MgPd9Al2 in P4/mmm / DFT (r2SCAN) / absorptive part ε_2 of the interband dielectric function averaged from 800 to 2500 nm: 33
LaFeCoSi2 in I-4m2 / DFT (r2SCAN) / density of states at the Fermi level: 0.65 per eV per atom
Ti-Ag-Au compound TiAgAu₄ in Pmmm / DFT (r2SCAN) / paramagnetic Curie temperature θ_p: 161 K
Pb₆B₁₀O₂₁ in P-1, self-trapped hole polaron / DFT (r2SCAN) / stabilisation energy of the self-trapped state: 0.44 eV / energy level above the valence band maximum: 1.60 eV / distortion energy E_dist: 1.16 eV
Pb₄MgSeS₄ in I4/m / hybrid DFT (HSE06) / calculated min. direct gap: 1.68 eV / calculated band-gap energy (incl. SOC): 1.12 eV
rubidium manganese bromide Rb₄MnBr₆ in R-3c / r²SCAN+U+rVV10 / electron effective mass for density of states calculations: 0.38 mₑ / effective density of states for electrons at room temperature: 5.8e+18 per cm³ / energy of the next same-spin conduction band above the lowest conduction band: 0.33 eV / hole effective mass m_h*: 5.1 mₑ / hole DOS effective mass: 7.7 mₑ / N_v at room temperature: 5.4e+20 per cm³
Ca2Zr3O8 in C2/m, at 300 K / DFT (r2SCAN) / intragrain lattice thermal conductivity along a for a grain size of 100 nm: 3.0 W/(m K) / κ_L along b in a single 100 nm grain: 4.5 W/(m K) / κ_L along c in a single 100 nm grain: 4.8 W/(m K)
CaZnOTe in P6₃mc / DFT (r2SCAN) / average electron effective mass: 0.27 mₑ
K₂Al₂S₃Te in C2 / MGGAC (remark: doubtful) / direction-averaged hole mass m_h (harmonic mean): 1.720 mₑ
La-Au-Ag compound LaAu₁₀Ag₂ in P-1, point defect V_Ag[0] (site 2 of 2), 26-atom simulation cell / DFT (r2SCAN) / electronic density of states near the Fermi level (within about 0.4 eV): 0.273 states/eV per atom
amorphous InGaZnO4, Sn on In's site, mean over sites / hybrid DFT (HSE06) (remark: this method failed its lab check; a learned potential made the glass; only 3 of 6 sites gave a value; often metastable) / donor level (+1/0) above E_v: 3.51 eV / donor level (+1/0) below E_c: -0.76 eV
lanthanum rhodium antimonide LaRhSb in I4₁md / r²SCAN+rVV10 / 5s-projected electron count per Sb site in the occupied bands: 1.5 / E_F-referenced center of mass of the occupied Sb 5s partial DOS: -9.62 eV / 5p-projected electron count per Sb site in the occupied bands: 3.5 / E_F-referenced center of mass of the occupied Sb 5p partial DOS: -2.93 eV